First-principles data

TiTa2C3 [No. 71] was studied in r2SCAN (remark: without LO-TO splitting), where its ω_max(Γ) equals 676 cm-1. Mn5NiSi6 [No. 4] was studied in r2SCAN, where its ΔEf equals -0.3 eV per atom. Y4AgZn [P4/mmm] was studied in r2SCAN, where its NN Y–Zn separation equals 3.10 Å and its NN Y–Ag separation equals 3.13 Å. La5Rh2O12 [C2/m] was studied in r2SCAN shifted to the HSE06 gap, where its long-wavelength refractive index equals 2.76, its electronic contribution to the dielectric constant equals 7.63, its real part of the complex refractive index at 589 nm equals 2.50, its long-wavelength birefringence equals 0.951, its double refraction for 589 nm light equals 1.157 and its direct absorption onset at α = 1 μm⁻¹ equals 0.73 eV. Sr3ZnRu2O9 [No. 14] was studied in r2SCAN, where its n-type DOS effective mass equals 8.7 m_0, its electron effective density of states (Nc) at 300 K equals 6.5e+20 cm⁻³, its spacing of the two lowest conduction bands in the spin channel of the CBM equals 0.00 eV, its effective hole mass equals 5.0 m_0, its density of states effective mass of holes equals 8.0 m_0 and its effective density of states in the valence band at 300 K equals 5.7e+20 cm⁻³. Within r2SCAN+rVV10, Ba3BPS7 [No. 62] (at 300 K) is found to have a frequency at which the normalised accumulated lattice thermal conductivity reaches 50% of 32 cm-1 and a frequency at which the normalised accumulated lattice thermal conductivity reaches 90% of 99 cm-1. CrFe14Ge [No. 65] was studied in r2SCAN, where its magnetic moment per atom equals 2.1 μB/atom. Within r2SCAN, Y3NiSn5 [No. 189] is found to have a CIELAB lightness of 79, a CIE a* of -1, a color parameter b* of 2 and a metric chroma C*ab of 2. Within r2SCAN+rVV10, Rb2CuICl3 [No. 41] is found to have a NN Cu–Cl separation of 2.26 Å, a NN Cu–I separation of 2.75 Å and a NN Rb–Cl separation of 3.29 Å. Within PBEsol, Hf6RhIn2 [No. 189] is found to have a density of states N(E) averaged over approximately EF ± 0.2 eV of 1.092 states/eV per atom. CaCuFeGe2 [No. 119] was studied in AM05 (remark: not the ground state), where its density of states N(E) averaged over approximately EF ± 0.2 eV equals 0.686 states/eV per atom, its spin polarization near the Fermi level equals -32.90 % and its largest local spin magnetic moment μ_spin equals 2.074 Bohr magnetons. Within r2SCAN, HoTmO2(CN2) [No. 156] (remark: 4f levels left out) is found to have an energy above the convex hull of 1 meV per atom and a mass per unit volume of 7.19 g/cm3. Within r2SCAN+rVV10, NaPb2PuCl8 [P2/m] is found to have an effective mass of electrons of 10.00 m_0. B-type AlP3O9 [No. 14] was studied in r2SCAN, where its averaged Al self-IFC equals 320 N/m, its averaged P self-IFC equals 1077 N/m and its averaged O self-IFC equals 425 N/m. A F vacancy in KHfS2F [No. 11] (in the growth that favours it most) was studied in r2SCAN with HSE06 band edges (remark: further charges may be stable), where its formation energy with the Fermi level at midgap equals -0.11 eV. Within r2SCAN+rVV10, BaScSb [No. 129] is found to have a magnitude of CQ(Sc) of 5.83 MHz, a frequency of the uppermost Sc NQR line of 1.25 MHz, an EFG Vzz (Sb) of 3.84 ×10²¹ V/m², a Sb-site field-gradient asymmetry parameter of 0.00, a magnitude of CQ(Sb) of 50.4 MHz and a frequency of the uppermost Sb NQR line of 15.1 MHz. Co3GeSe5 [No. 10] was studied in r2SCAN, where its avg. Bader vol. (Co) equals 11.0 Å³, its avg. Bader vol. (Ge) equals 16.9 Å³ and its avg. Bader vol. (Se) equals 20.0 Å³. Within r2SCAN, LaCo13 [Fm-3c] is found to have an interband part of Im ε(ω) at a photon energy of 0.5 eV of 114, an interband part of Im ε(ω) at a photon energy of 0.75 eV of 74, an interband part of Im ε(ω) at a photon energy of 1 eV of 43, an interband part of Im ε(ω) at a photon energy of 1.25 eV of 30, an interband part of Im ε(ω) at a photon energy of 1.5 eV of 26 and an interband part of Im ε(ω) at a photon energy of 2 eV of 22. The Hf–F complex (Hf_Si–F_i) in alpha-quartz SiO2 [No. 154] was studied in HSE06 (remark: Hf_Si–F_i(+1) can rearrange into a lower defect; Hf_Si–F_i can rearrange into a lower defect; the host may rearrange around Hf_Si–F_i(+1)), where its total spin moment for q = +1 equals 0 Bohr magnetons. Within r2SCAN, BaC4O4 [No. 140] (at 300 K) is found to have a cubic anharmonic force as a percentage of the harmonic force at classical thermal displacements of 13, a four-phonon share of heat-carrying phonon scattering in per cent of 14 and a wave-like tunneling share of κL in percent of 5. P4/mmm MnAl(001) on Pca21 PtGeSe(010) was studied in r2SCAN+rVV10, where its shortest film–substrate distance equals 2.39 Å. Sr3Ir4Ge4 [No. 217] was studied in r2SCAN, where its Sr 4d partial density of states at the Fermi level per eV per Sr atom equals 0.47, its Ir 5d partial density of states at the Fermi level per eV per Ir atom equals 0.67, its Ge 4s partial density of states at the Fermi level per eV per Ge atom equals 0.068 and its Ge 4p partial density of states at the Fermi level per eV per Ge atom equals 0.42. Ca3Pd2Pt [No. 123] was studied in r2SCAN (remark: metallic, and in good metals electrons carry most of the heat), where its bulk-to-shear modulus ratio equals 2.59, its longitudinal sound velocity vL equals 3.83 km/s, its vt equals 1.93 km/s, its mean acoustic wave velocity equals 2.17 km/s, its θD equals 233 K and its minimal lattice thermal conductivity (k_min) equals 0.56 W/(m K). Al5BO9 [Cmc21] (temperature: 300) was studied in Boltzmann equation in PET-MAD, on a structure that the potential relaxed and DFT didn't, where its MLIP-BTE fraction of phonon thermal conductivity arising from intermode tunneling at 300 K equals 7.82 %, its Γ_4ph/Γ_total of heat-carrying modes (300 K, BTE, ML potential) equals 6.8 %, its Λ50 at 300 K (phonon BTE, MLIP) equals 35.3 nm, its MLIP lattice thermal conductivity in the a direction at 300 K from the phonon BTE equals 10.49 W/(m K), its lattice thermal conductivity along the b axis at 300 K from the Boltzmann transport equation with a machine-learning potential equals 7.28 W/(m K) and its κL along c at 300 K (MLIP-BTE) equals 8.91 W/(m K). In experiments on it, the thermal conductivity is 4.96 W/(m K) (ceramic, 298 K, 99% dense).